DFT results

With DFT (r2SCAN), we obtain for tetragonal ZnPd9Hf2 in P4/mmm, tetragonal a Re(ε) at 633 nm of 19 and a dielectric loss factor ε″ at 633 nm wavelength of 33. With DFT (r2SCAN), we obtain for orthorhombic Na3N in Pnma, orthorhombic a Re(ε) at 633 nm of 5.9 and a dielectric loss factor ε″ at 633 nm wavelength of 5.4. Calculations on tetragonal Co2YB2C in I4/mmm, tetragonal with DFT (r2SCAN) yield a Re(ε) at 633 nm of 0.94 and a dielectric loss factor ε″ at 633 nm wavelength of 26. With DFT (r2SCAN), we obtain for rhombohedral Al7In6 in R-3m, rhombohedral a Re(ε) at 633 nm of -52 and a dielectric loss factor ε″ at 633 nm wavelength of 14. With DFT (r2SCAN), we obtain for GdMn4Al8 in I4/mmm a Re(ε) at 633 nm of 1.3 and a dielectric loss factor ε″ at 633 nm wavelength of 17. With DFT (r2SCAN), we obtain for rhombohedral Ag9CaSr2 in R-3m, rhombohedral a Re(ε) at 633 nm of -13 and a dielectric loss factor ε″ at 633 nm wavelength of 6.1. Calculations on tetragonal AuIrBa2N in P4/mmm, tetragonal with r2SCAN+rVV10 yield a Re(ε) at 633 nm of 0.80 and a dielectric loss factor ε″ at 633 nm wavelength of 7.7. With r2SCAN+rVV10, we obtain for tetragonal BiNd2 in I4/mmm, tetragonal a Re(ε) at 633 nm of 7.2 and a dielectric loss factor ε″ at 633 nm wavelength of 12. With DFT (r2SCAN), we obtain for hexagonal Nb2BSb in P63/mmc, hexagonal a Re(ε) at 633 nm of 3.8 and a dielectric loss factor ε″ at 633 nm wavelength of 17. Calculations on hexagonal Cu2Mg in P63/mmc, hexagonal with DFT (r2SCAN) yield a Re(ε) at 633 nm of -16 and a dielectric loss factor ε″ at 633 nm wavelength of 8.6. Calculations on cubic RbB6 in Pm-3m, cubic with DFT (r2SCAN) yield a Re(ε) at 633 nm of -0.28 and a dielectric loss factor ε″ at 633 nm wavelength of 0.36. With DFT (r2SCAN), we obtain for tetragonal Zn4IrRh5 in P4/mmm, tetragonal a Re(ε) at 633 nm of -9.8 and a dielectric loss factor ε″ at 633 nm wavelength of 21. Calculations on Tb4FeGa12 in Im-3m with DFT (r2SCAN) yield a Re(ε) at 633 nm of -3.9 and a dielectric loss factor ε″ at 633 nm wavelength of 27. With DFT (r2SCAN), we obtain for SmIr2B2 in Fddd a Re(ε) at 633 nm of 7.8 and a dielectric loss factor ε″ at 633 nm wavelength of 11. With DFT (r2SCAN), we obtain for orthorhombic RuMn3Nb4 in Pmmm, orthorhombic a Re(ε) at 633 nm of 20 and a dielectric loss factor ε″ at 633 nm wavelength of 43. With DFT (r2SCAN), we obtain for tetragonal Al5RhSc in P4/mmm, tetragonal a Re(ε) at 633 nm of 2.5 and a dielectric loss factor ε″ at 633 nm wavelength of 22. Calculations on La3Cd2As6 in C2/m with DFT (r2SCAN) yield a Re(ε) at 633 nm of 9.7 and a dielectric loss factor ε″ at 633 nm wavelength of 8.5. With DFT (r2SCAN), we obtain for ScPd2Si2 in Cmc21 a Re(ε) at 633 nm of -0.81 and a dielectric loss factor ε″ at 633 nm wavelength of 17. With DFT (r2SCAN), we obtain for tetragonal Au5CuSi in P4/mmm, tetragonal a Re(ε) at 633 nm of -17 and a dielectric loss factor ε″ at 633 nm wavelength of 11. With DFT (r2SCAN), we obtain for monoclinic GaCuPt4 in C2/m, monoclinic a Re(ε) at 633 nm of -10 and a dielectric loss factor ε″ at 633 nm wavelength of 19. With DFT (r2SCAN), we obtain for Sr2Pt3CuSi4 in P-4m2 a Re(ε) at 633 nm of -10 and a dielectric loss factor ε″ at 633 nm wavelength of 13. Calculations on tetragonal SnRh4Mn3 in I4/mmm, tetragonal with DFT (r2SCAN) yield a Re(ε) at 633 nm of 0.57 and a dielectric loss factor ε″ at 633 nm wavelength of 20. With DFT (r2SCAN), we obtain for tetragonal Pd2TmSi2 in I4/mmm, tetragonal a Re(ε) at 633 nm of -5.6 and a dielectric loss factor ε″ at 633 nm wavelength of 12. With DFT (r2SCAN), we obtain for orthorhombic TiCu2S4 in Imma, orthorhombic a Re(ε) at 633 nm of 0.30 and a dielectric loss factor ε″ at 633 nm wavelength of 13. With DFT (r2SCAN), we obtain for orthorhombic Al2PtZr in Cmcm, orthorhombic a Re(ε) at 633 nm of 2.9 and a dielectric loss factor ε″ at 633 nm wavelength of 24. With DFT (r2SCAN), we obtain for tetragonal AlTiY2N in P4/mmm, tetragonal a Re(ε) at 633 nm of 4.4 and a dielectric loss factor ε″ at 633 nm wavelength of 19. With DFT (r2SCAN), we obtain for trigonal CoNa2Te2F in P-3m1, trigonal a Re(ε) at 633 nm of 2.9 and a dielectric loss factor ε″ at 633 nm wavelength of 13. With r2SCAN+rVV10, we obtain for trigonal Ta2AgS4 in P3m1, trigonal a Re(ε) at 633 nm of 8.0 and a dielectric loss factor ε″ at 633 nm wavelength of 4.1. With DFT (r2SCAN), we obtain for NbPt4Zn3 in P4/mmm a Re(ε) at 633 nm of -5.8 and a dielectric loss factor ε″ at 633 nm wavelength of 22. Calculations on rhombohedral ZnAuAgBa in R3m, rhombohedral with DFT (r2SCAN) yield a Re(ε) at 633 nm of -10 and a dielectric loss factor ε″ at 633 nm wavelength of 9.7. With r2SCAN+U, we obtain for Rb5UO5 in C2/m a Re(ε) at 633 nm of 2.7 and a dielectric loss factor ε″ at 633 nm wavelength of 0.65. Calculations on Sc2Pt4Al3 in Cmce with DFT (r2SCAN) yield a Re(ε) at 633 nm of -2.2 and a dielectric loss factor ε″ at 633 nm wavelength of 17.